First-principles data

TaTiCo<sub>2</sub> (Pmmm, No. 47), P4/mmm order by PBEsol+DMFT => Sommerfeld coefficient γ 20.480 mJ/(mol K²)
cobalt distannide (CoSn<sub>2</sub>) (Fm-3m, No. 225) by PBEsol+DMFT => Sommerfeld coefficient γ 4.839 mJ/(mol K²)
TaNbIn (I4mm, No. 107), (100) facet, 3.5 Å film by PBEsol+DMFT => Sommerfeld coefficient γ 14.451 mJ/(mol K²)
V<sub>6</sub>Pb<sub>2</sub>O (P-3m1, No. 164) by PBEsol+DMFT => Sommerfeld coefficient γ 17.964 mJ/(mol K²)
BaSrLiRuO<sub>6</sub> (F-43m, No. 216) by PBEsol+DMFT => Sommerfeld coefficient γ 18.60 mJ/(mol K²)
TaCoCuAl (Pmm2) by PBEsol+DMFT => Sommerfeld coefficient γ 8.104 mJ/(mol K²)
Sc<sub>2</sub>Rh<sub>4</sub>Cu<sub>2</sub>B (I4/mmm, No. 139) by PBEsol+DMFT => Sommerfeld coefficient γ 5.562 mJ/(mol K²)
L12 TiCo3 (Pm-3m) by PBEsol+DMFT => Sommerfeld coefficient γ 22.828 mJ/(mol K²)
Zr<sub>2</sub>VSe<sub>6</sub> (R-3, No. 148), 2D form, 1 layer by PBEsol+DMFT => Sommerfeld coefficient γ 70.272 mJ/(mol K²)
NbCo<sub>4</sub>Ge<sub>3</sub> (I4/mmm, No. 139) by PBEsol+DMFT => Sommerfeld coefficient γ 38.256 mJ/(mol K²)
HfMoWN<sub>3</sub> (Imm2, No. 44), at 2.5 GPa by PBEsol+DMFT => Sommerfeld coefficient γ 8.214 mJ/(mol K²)
CrMoAs2 (Pmc21) by PBEsol+DMFT => Sommerfeld coefficient γ 15.996 mJ/(mol K²)
CoIrCuZn (F-43m, No. 216) by PBEsol+DMFT => Sommerfeld coefficient γ 104.80 mJ/(mol K²)
RhCuAl<sub>4</sub> (R-3m, No. 166) by PBEsol+DMFT => Sommerfeld coefficient γ 5.166 mJ/(mol K²)
MnFeAl<sub>3</sub> (Cmcm, No. 63) by PBEsol+DMFT => Sommerfeld coefficient γ 43.355 mJ/(mol K²)
MgCoNi2C (P4/mmm) by PBEsol+DMFT => Sommerfeld coefficient γ 11.190 mJ/(mol K²)
Fe<sub>3</sub>Ni (P6<sub>3</sub>/mmc, No. 194), at 8 GPa by PBEsol+DMFT => Sommerfeld coefficient γ 39.344 mJ/(mol K²)
HfMoPtS<sub>6</sub> (P3m1, No. 156) by PBEsol+DMFT => Sommerfeld coefficient γ 6.003 mJ/(mol K²)
V<sub>5</sub>Co<sub>8</sub> (R-3m, No. 166) by PBEsol+DMFT => Sommerfeld coefficient γ 62.91 mJ/(mol K²)
HfNbSn (Fmm2, No. 42) by PBEsol+DMFT => Sommerfeld coefficient γ 8.238 mJ/(mol K²)
RhAl<sub>4</sub>Ge (I4<sub>1</sub>/amd, No. 141), (110) facet, 4.2 Å film by PBEsol+DMFT => Sommerfeld coefficient γ 7.170 mJ/(mol K²)
Ti3Co3Cu4 (P3m1) by PBEsol+DMFT => Sommerfeld coefficient γ 77.19 mJ/(mol K²)
Zr<sub>3</sub>Co<sub>3</sub>Zn<sub>2</sub>Hg (Amm2, No. 38) by PBEsol+DMFT => Sommerfeld coefficient γ 22.743 mJ/(mol K²)
YCo<sub>2</sub>Ge<sub>2</sub> (I4/mmm, No. 139) by PBEsol+DMFT => Sommerfeld coefficient γ 9.705 mJ/(mol K²)
TiRu<sub>2</sub>Sb (P4/mmm, No. 123) by PBEsol+DMFT => Sommerfeld coefficient γ 5.596 mJ/(mol K²)
Cu<sub>2</sub>Co<sub>2</sub>PtNi (P4/mmm, No. 123) by PBEsol+DMFT => Sommerfeld coefficient γ 135.84 mJ/(mol K²)
FePd<sub>2</sub>Se<sub>2</sub> (Ibam, No. 72) by PBEsol+DMFT => Sommerfeld coefficient γ 9.045 mJ/(mol K²)
ZrNbFe<sub>2</sub>P<sub>2</sub> (Pmn2<sub>1</sub>, No. 31) by PBEsol+DMFT => Sommerfeld coefficient γ 9.510 mJ/(mol K²)
La<sub>4</sub>Pd<sub>3</sub>O<sub>8</sub> (I4/mmm, No. 139), +1.6% biaxial strain in the (001) plane by PBEsol+DMFT => Sommerfeld coefficient γ 12.36 mJ/(mol K²)
Ti<sub>2</sub>Au (I4/mmm, No. 139) by PBEsol+DMFT => Sommerfeld coefficient γ 3.306 mJ/(mol K²)
Ti<sub>4</sub>Cd<sub>3</sub> (P6/mmm, No. 191) by PBEsol+DMFT => Sommerfeld coefficient γ 34.636 mJ/(mol K²)
Pt<sub>3</sub>Ni<sub>7</sub> (Pmm2, No. 25), (110) facet, 4.2 Å film by PBEsol+DMFT => Sommerfeld coefficient γ 204.4 mJ/(mol K²)